With r2SCAN+U, we obtain for Pu₂CeO₄ in #227 an energy above hull of 139 meV/atom, a states at Fermi level of 0.62 per eV per atom, an unenhanced Sommerfeld coefficient of 10.22 mJ/(mol K²), a density of 9.23 g/cm³ and a states at Fermi level with spin-orbit coupling of 0.62 per eV per atom.
Calculations on amorphous HfSiTaOx (Hf:Si:Ta = 85:10:5) with r2SCAN+rVV10 (remark: a learned potential made the glass) yield a vibrational entropy at 300 K of 2.35 k_B per atom and a zero-point energy of 71.7 meV/atom.
With harmonic phonons in HSE06 (as a correction to r2SCAN's), we obtain for chalcopyrite-type LiPN₂ a ratio of the lowest phonon gap's upper edge to its lower (1 if there is no gap) by HSE06 of 1.1, a zero-point energy by HSE06 of 108.6 meV per atom, a vibrational entropy at 298 K by HSE06 of 38.8 J/(mol K) and a harmonic heat capacity at 298 K by HSE06 of 56.4 J/(mol K).
Calculations on Cu₃LaP₂ in #12 with r²SCAN yield an energy above hull of 4 meV/atom, a cohesive energy of 4.43 eV/atom, a states at Fermi level of 0.13 per eV per atom, an unenhanced Sommerfeld coefficient of 1.86 mJ/(mol K²) and a density of 6.60 g/cm³.
With PBEsol+DMFT, we obtain for NiBaSe₃ in #194 an electronic heat capacity coefficient γ of 10.100 mJ/(mol K²).
Calculations on Bi₂RuSc₈ in #71 with r²SCAN yield an energy above hull of 117 meV/atom, a cohesive energy of 4.30 eV/atom, a states at Fermi level of 0.70 per eV per atom, an unenhanced Sommerfeld coefficient of 18.1 mJ/(mol K²), a density of 5.80 g/cm³ and a formation energy with spin-orbit coupling of -0.359 eV/atom.
Calculations on InRhY₄ in #216 with r²SCAN yield an energy above hull of 0.0 meV/atom, a cohesive energy of 4.66 eV/atom, a states at Fermi level of 0.54 per eV per atom, an unenhanced Sommerfeld coefficient of 7.62 mJ/(mol K²) and a density of 5.95 g/cm³.
Calculations on Na3Ce2MnS6 in C2/m with r²SCAN yield an energy above hull of 16 meV/atom, a cohesive energy of 4.44 eV/atom, a states at Fermi level of 0.86 per eV per atom, an unenhanced Sommerfeld coefficient of 24.2 mJ/(mol K²) and a density of 3.63 g/cm³.